Computed values

[r2SCAN meta-GGA] tetragonal Y₅AgAu₄ in No. 123: electron occupation of the 4d subshell per yttrium atom = 2.1, mean energy of the filled yttrium 4d states measured from the Fermi level = -2.48 eV, electron occupation of the 4d subshell per silver atom = 9.7, mean energy of the filled silver 4d states measured from the Fermi level = -5.21 eV, electron occupation of the 5d subshell per gold atom = 9.6, mean energy of the filled gold 5d states measured from the Fermi level = -5.05 eV
[r2SCAN+rVV10] amorphous Al61Ba39 oxynitride with 17% N (remark: a learned potential made the glass): phonon heat capacity Cv(100 K) in the harmonic approximation = 0.198 J g⁻¹ K⁻¹, phonon heat capacity Cv(150 K) in the harmonic approximation = 0.283 J g⁻¹ K⁻¹, phonon heat capacity Cv(200 K) in the harmonic approximation = 0.353 J g⁻¹ K⁻¹, phonon heat capacity Cv(250 K) in the harmonic approximation = 0.407 J g⁻¹ K⁻¹, phonon heat capacity Cv(300 K) in the harmonic approximation = 0.449 J g⁻¹ K⁻¹, phonon heat capacity Cv(400 K) in the harmonic approximation = 0.506 J g⁻¹ K⁻¹
[r2SCAN+rVV10] monoclinic TlIn₂Br₃ in No. 11: average partial charge on thallium by Bader partitioning = 0.63 e, average partial charge on indium by Bader partitioning = 0.70 e, average partial charge on bromine by Bader partitioning = -0.68 e
[r2SCAN meta-GGA] monoclinic Na₁₇Al₅O₁₆ in No. 8: r2SCAN band gap before spin-orbit correction = 3.17 eV
[CAM-B3LYP] monoclinic CsAgCdO₂ in No. 12: theoretical band gap = 5.28 eV
[r2SCAN meta-GGA] tetragonal CaIr₂Al₂ in No. 127: g(EF) = 0.26 per eV per atom
[r2SCAN meta-GGA] La3AuSn3 in C2/m: resistivity × MFP, worst axis = 73.3 ×10⁻¹⁶ Ω m²
[HSE06+BSE] Sr2TeI2 in P-3m1: binding energy of the first direct exciton = 0.650 eV, photon energy of the first optically allowed exciton resonance = 3.449 eV, refractive index at 589 nm including excitonic effects = 2.383
[r2SCAN meta-GGA] rhombohedral Al₃O₃N in No. 166: enthalpy of formation = -2.79 eV/atom
[r2SCAN meta-GGA] CaMg2Ni2 in I4/mmm: average partial charge on calcium by Bader partitioning = 1.37 e, average partial charge on magnesium by Bader partitioning = 1.37 e, average partial charge on nickel by Bader partitioning = -2.06 e
[r2SCAN+rVV10] Nb(100) [Im3̄m]/Mg₂NF(001) [I4₁/amd] junction: shortest nearest-neighbour distance across the interface = 2.22 Å, interface dipole Δ = 1.75 eV
[r2SCAN+U+rVV10] monoclinic Hg₂MnF₆ in No. 15: theoretical band gap = 0.52 eV
[r2SCAN meta-GGA] MoReSe₄, two-dimensional structure, uniaxially strained by +1% along a shortest lattice vector, transverse dimensions unchanged: work function Φ = 4.38 eV
[r2SCAN+rVV10] monoclinic Sc₆BiSb₅ in No. 12: resistivity × MFP, worst axis = 51.1 ×10⁻¹⁶ Ω m²
[r2SCAN meta-GGA] monoclinic Sr₂RhIrO₆ in No. 12, iridium-193 Mössbauer spectra: Ir IS vs. Ir metal = -0.48 mm/s
[r2SCAN with HSE06 band edges] orthorhombic KCa₄(BO₃)₃ in No. 40, Si_B center, 4b position, fractional coordinates 0.25, 0.33, 0.82, optimal growth conditions for forming the defect: energy of defect formation with the Fermi level at the gap centre = 0.22 eV